With DFT (PBEsol), we obtain for HfZrTiN₃ (P6̄m2, no. 187) a lowest ω_opt(Γ) (< 0 if imaginary) of 74.50 cm-1, a phonon-induced electrical resistivity parallel to the basal plane at room temperature of 30.22 micro-ohm cm, a c-axis electron-phonon resistivity at room temperature of 10.75 micro-ohm cm, a λ_e-ph of 0.343 and an electronic MFP λ_e (T = 300 K) of 8.655 nm.
With r²SCAN+D3(BJ), we obtain for YBiO₂I₂ (P4mm, no. 99) (+1% biaxial strain in the (001) plane) a lowest ω_opt(Γ) (< 0 if imaginary) of 43.13 cm-1.
With HISS, we obtain for ScRhNiCd (F4̄3m, no. 216) a lowest ω_opt(Γ) (< 0 if imaginary) of 153.0 cm-1.
Calculations on LaInSi₂ (P3̄m1, no. 164) (-3% biaxial strain in the (11-20) plane) with DFT (PBEsol) yield a lowest ω_opt(Γ) (< 0 if imaginary) of 63.50 cm-1.
With PET-OMat-S (machine-learned potential), we obtain for ordered SrMg₀.₅Cd₁.₅ (Cm, no. 8) a lowest ω_opt(Γ) (< 0 if imaginary) of 58.37 cm-1.
Calculations on NbCo₄Al (F4̄3m, no. 216) with SG4 yield a lowest ω_opt(Γ) (< 0 if imaginary) of 28.98 cm-1.
With PET-OMat-S (machine-learned potential), we obtain for Ag₄MnNiGe₂S₈ (Amm2, no. 38) a lowest ω_opt(Γ) (< 0 if imaginary) of 34.70 cm-1.
Calculations on YFe₂P₂ (I4/mmm, no. 139) with HSE12s yield a lowest ω_opt(Γ) (< 0 if imaginary) of 179.3 cm-1.
With HISS, we obtain for Rb2TeO3 (P321) a lowest ω_opt(Γ) (< 0 if imaginary) of 57.06 cm-1.
As measured, unstrained CaMoO4 (powellite, I41/a) has a size of the birefringence of 0.011 (at 589 nm). As measured, unstrained CaMoO4 (powellite, tetragonal, I41/a) has a refractive index of 1.974 (at 589 nm). With DFT (PBEsol), we obtain for scheelite-type CaMoO₄ (I4₁/a, no. 88) (-1% biaxial strain in the (001) plane) a lowest ω_opt(Γ) (< 0 if imaginary) of 99.71 cm-1, a mean electronic dielectric constant ε_∞ of 4.111, a direction-averaged n(0) of 2.027 and a birefringence n_∥ − n_⊥ relative to the optic axis of 0.016.
With HSE06 hybrid DFT, we obtain for InGa₂Al₃As₆ (P3m1, no. 156) (+1.5% biaxial strain in the (0001) plane) a lowest ω_opt(Γ) (< 0 if imaginary) of 36.59 cm-1.
With DFT (PBEsol), we obtain for BaMgPd₂Al₂ (P3̄m1, no. 164) a lowest ω_opt(Γ) (< 0 if imaginary) of 41.89 cm-1.
With r2SCAN meta-GGA, we obtain for CdZnSeTe (I212121) (at 8 GPa) a lowest ω_opt(Γ) (< 0 if imaginary) of 24.60 cm-1.
Calculations on InAl₃AsBi₃ (Amm2, no. 38) with rev-vdW-DF2 yield a lowest ω_opt(Γ) (< 0 if imaginary) of 33.29 cm-1.
Calculations on Ca₅B₃O₉F (Cm, no. 8) (at 8 GPa) with DFT (PBEsol) yield a lowest ω_opt(Γ) (< 0 if imaginary) of -33.40 cm-1, a mean electronic dielectric constant ε_∞ of 3.062 and a direction-averaged n(0) of 1.750.
With vdW-DF2, we obtain for InSe (C2/m, no. 12) a lowest ω_opt(Γ) (< 0 if imaginary) of 52.81 cm-1.
Calculations on Cs2GaCl5 (I4mm) (on the lattice of Cs2InCl5) with DFT (PBEsol) yield a lowest ω_opt(Γ) (< 0 if imaginary) of 23.90 cm-1, a mean electronic dielectric constant ε_∞ of 2.584, a direction-averaged n(0) of 1.607 and a birefringence n_∥ − n_⊥ relative to the optic axis of -0.041.
With MACE-MPA-0 (machine-learned potential), we obtain for CeNiCd (P6̄2m, no. 189) a lowest ω_opt(Γ) (< 0 if imaginary) of 71.80 cm-1.
Calculations on MgLa₂TlN (P4/mmm, no. 123) with r2SCAN meta-GGA yield a lowest ω_opt(Γ) (< 0 if imaginary) of 47.47 cm-1.
Calculations on Ga₆N₂P₃As (P3m1, no. 156) with r2SCAN meta-GGA yield a lowest ω_opt(Γ) (< 0 if imaginary) of 46.92 cm-1.
With DFT (PBEsol), we obtain for MgCdZn3S5 (R3m) (-1% uniaxial strain along [1-100]) a lowest ω_opt(Γ) (< 0 if imaginary) of 34.97 cm-1, a mean electronic dielectric constant ε_∞ of 5.720 and a direction-averaged n(0) of 2.392.
Calculations on AuZn5 (P-62m) (-0.5% biaxial strain in the (0001) plane) with HSE06 hybrid DFT yield a lowest ω_opt(Γ) (< 0 if imaginary) of 85.95 cm-1.
Calculations on Mn2FePb (P4/mmm) with HSE06 hybrid DFT (remark: doubtful) yield a lowest ω_opt(Γ) (< 0 if imaginary) of 91.30 cm-1.
Calculations on Li₂AuCl (Fm3̄m, no. 225) with DFT-LDA yield a lowest ω_opt(Γ) (< 0 if imaginary) of 35.54 cm-1.